Calculations on I$_6$BrCl (space group P1) with r2SCAN+D4 yield a unit cell volume of 320.6 Å³ and a number of atoms in the cell of 8.

Calculations on SnAg$_{2}$BeTe$_{3}$S (space group P1) with MACE-MPA-0 (machine-learned potential) yield a volume of the conventional unit cell (Z = 1) of 226.1 Å³.

Calculations on La$_4$In$_4$SeS (space group C2/m) with r2SCAN+rVV10 yield a unit-cell volume of 567.3 Å³ and a number of formula units Z of 2.

Calculations on Dy4Zn3Al3As9 (space group P-3m1) with r2SCAN yield a unit cell volume of 881.2 Å³ and a number of formula units Z of 2.

Calculations on Zr$_3$S$_4$Se$_2$ (space group P3m1) with rVV10 yield a cell volume V of 216.5 Å³, a number of formula units Z of 1 and a volume per atom of 24.05 Å³.

Calculations on Li2CdGeS4 (space group Pmn21) with PBEsol yield a volume of the unit cell of 334.5 Å³ and a number of atoms in the cell of 16.

With r2SCAN+rVV10, we obtain for Ni$_2$CuIn$_2$ (space group P3m1) a unit cell volume (Z = 1) of 78.04 Å³.

Calculations on BaCaZrNbO6 (space group F-43m) with PBEsol yield a unit cell volume (40 atoms) of 543.7 Å³.

With HSE06, we obtain for Y$_2$Ag$_2$Mg$_2$Ga (space group Cm) a unit cell volume (Z = 2) of 310.9 Å³ and a volume per atom of 22.21 Å³.

With PET-OMat-S (machine-learned potential), we obtain for Ti$_2$PdSi$_2$ (space group Immm) a volume of the unit cell of 151.0 Å³ and a number of formula units Z of 2.

Calculations on La$_3$Mg$_3$AuIn$_2$ (space group P-62m) with r2SCAN yield a volume of the conventional unit cell (9 atoms) of 249.1 Å³.

Calculations on O'3-NaNiO2 (space group C2/m) with rVV10 yield a unit cell volume of 81.84 Å³ and a number of formula units Z of 2.